When the (011) surface of La3Al11 (Immm) (ending in half a plane of Al over Al and La) is calculated with r2SCAN, the surface energy is 1.05 J/m². We ran r2SCAN on Ag2AlF5 (Immm) and found that its mean electron effective mass is 0.58 electron masses. When Bi2O3(SeO4) (P1) is calculated with r2SCAN, the electrons per atom (filled shells, O 2p) is 4.8 and the band centre from the valence band top (filled shells, O 2p) is -2.63 eV. Experimentally, MgTi2O4 (spinel, Fd-3m) has a density of 4.05 g/cm³ (pycnometry). We ran r2SCAN on MgTi2O4 (R3m) and found that its density is 4.01 g/cm³, its energy above competing phases is 20 meV/atom, its cohesive energy is 6.30 eV/atom and its states at Fermi level is 0.33 per eV per atom. We ran PET-MAD-S 1.6 (machine-learned potential) on ordered Cs0.4Li0.6At (C2/m) (remark: doubtful: it relaxed to a cell whose proportions differ from the given one's by over 8%) and found that its formation energy is -1.45 eV per atom. When CaMgAuIn (Amm2) is calculated with r2SCAN, the states at Fermi level with spin-orbit coupling is 0.39 per eV per atom. When FeNb4Te4 (P4/mcc) (double counting: fixed, bands: pbesol, kelvin: 600) is calculated with PBEsol+DMFT at 600 K with a fixed double counting, the magnetic ions' share of the states at the poorer edge of the gap by DMFT, taken as 0 if there is no gap or a wide band sets it is 0.00 %. We ran r²SCAN+rVV10 on C10H6F4I2N2S (P-1) and found that its mean Bader basin volume (C) is 9.2 Å³, its mean Bader basin volume (H) is 5.6 Å³, its mean Bader basin volume (N) is 12.4 Å³, its mean Bader basin volume (S) is 30.6 Å³, its mean Bader basin volume (I) is 42.1 Å³ and its mean Bader basin volume (F) is 15.5 Å³. We ran r2SCAN on ScZrSnC (P63mc) and found that its plasma energy is 3.6 eV, its root mean square Fermi speed is 0.62 ×10⁶ m/s, its states of both spins at Fermi level is 0.24 per eV per atom, its electron phonon coupling lambda is 0.19, its transport electron phonon coupling is 0.22 and its phonon energy below which half of the transport coupling lies is 25 meV. When NaCa3Mg3FeSi8O24 (P2) is calculated with r²SCAN+U, the electrons per atom (filled shells, Fe 3d) is 5.6, the band centre from the valence band top (filled shells, Fe 3d) is -5.51 eV, the electrons per atom (filled shells, Si 3p) is 0.9, the band centre from the valence band top (filled shells, Si 3p) is -4.47 eV, the electrons per atom (filled shells, O 2p) is 5.2 and the band centre from the valence band top (filled shells, O 2p) is -2.64 eV. When SrZn2Sn2 (I4/mmm) is calculated with r2SCAN, the states at Fermi level with spin-orbit coupling is 0.22 per eV per atom. We ran r²SCAN+rVV10 on a (011) slab of iodine oxide trifluoride (P212121) (terminated by F over F and F) and found that its calculated gap at face is 3.97 eV. We ran r2SCAN on Zr4Mn7Ge6 (Im-3m) and found that its mean Bader charge (Zr) is 1.41 e, its mean Bader charge (Mn) is 0.10 e and its mean Bader charge (Ge) is -1.06 e. When ZnLaYAl (F-43m) is calculated with MS1, the formation energy is -0.37 eV per atom. When CsRb2KH4 (Cmmm) is calculated with rev-vdW-DF2, the lowest optical phonon at the zone centre (negative if imaginary) is 26.78 cm⁻¹. We ran r²SCAN shifted to the HSE06 gap on KVO2(HPO4) (Pbca) and found that its refractive index at 589 nm (along a) is 1.95, its refractive index at 589 nm (along b) is 1.83 and its refractive index at 589 nm (along c) is 1.76. We ran r2SCAN on H in an interstitial position in Ca2Pd9Hg (P4/mmm) and found that its binding energy of one added H atom is 0.58 eV, its volume that one added H atom takes up is 2.1 Å³ and its change of the cell's net moment with one H atom added is 0.00 μB. We ran TPSS on ZrVN2 (P-6) and found that its density of states within about 0.4 eV of the Fermi level is 0.464 states/eV per atom. We ran r2SCAN on a (11-1) slab of Tb2Ir2Ge (C2/c) and found that its work function is 3.34 eV. We ran r²SCAN+rVV10 with HSE06 band edges on hexagonal MoSe2(0001) with a rhombohedral RbLaS2(0001) overlayer and found that its valence offset (film less substrate) is 0.692 eV and its conduction offset (film less substrate) is 2.72 eV. When Pd6AuZn (P4/mmm) is calculated with r2SCAN, the states at Fermi level with spin-orbit coupling is 1.02 per eV per atom. We ran r²SCAN+U on MnFe2F6 (P42/mnm) and found that its field gradient Vzz (Mn) is 3.45 ×10²¹ V/m², its field gradient's asymmetry (Mn) is 0.76, its quadrupole coupling size (Mn) is 27.5 MHz, its highest NQR line (Mn) is 7.57 MHz, its field gradient Vzz (Fe) is 17.2 ×10²¹ V/m² and its field gradient's asymmetry (Fe) is 0.28. When CaBi2RuO8 (P2/m) is calculated with r2SCAN, the calculated band gap is 0.00 eV. When a (130) slab of ScTa2C3 (Immm) is calculated with r2SCAN, the surface energy is 1.64 J/m². We ran r2SCAN on the (010) surface of BaZnTe2O7 (Ama2) (ending in Ba over 2 O) and found that its outer atoms move out from slab middle (Ba) is -0.51 Å. When NaCr2CmO8 (I-4m2) is calculated with r²SCAN shifted to the HSE06 gap, the refractive index at 589 nm (across c) is 2.15 and the refractive index at 589 nm (along c) is 2.27. When a tetragonal MgF2(110)/cubic VN(100) junction is calculated with r²SCAN+rVV10 (remark: this method missed its lab check), the electronic permittivity of the film along the normal is 1.96. We ran r²SCAN+rVV10 on La3BiPN (P21/m) and found that its states at the Fermi level is 0.034 per eV per atom. When positive charge carriers (holes) in AgCuIn2Te4 (I-42m) is calculated with r²SCAN + SOC (remark: The undoped crystal's own electrons and holes change the coefficient by 10 μV/K or more up to 10¹⁸ per cm³ at 300 K, up to 10¹⁹ at 600 K and up to 10²⁰ at 900 K, and the second set's often at heavier doping and lower temperature too. Those values, of which some even have their sign reversed, hang on the gap, and on giving electrons and holes the same relaxation time. r2SCAN usually makes a gap too narrow. HSE06 gives these bands a gap of 0.52 eV), the Seebeck coefficient at 900 K (doping 1e+18 per cm³) is -108 μV/K, the Seebeck coefficient at 900 K (doping 1e+19 per cm³) is -16 μV/K, the Seebeck coefficient at 900 K (doping 1e+20 per cm³) is 203 μV/K and the Seebeck coefficient at 900 K (doping 1e+21 per cm³) is 95 μV/K. When CaIn3Bi2 (C2/c) is calculated with r²SCAN+rVV10, the formation energy is -0.28 eV per atom. When cubic CaZrO3 (Pm-3m) is calculated with PBEsol, the calculated band gap is 3.28 eV. When interstitial B in amorphous Y2O3 is calculated with HSE06 (remark: this method missed its lab check; a learned potential made the glass; only 2 of 6 sites gave a value), the standard deviation over sites of the vertical level above valence band (charge +2 to +1) is 0.21 eV.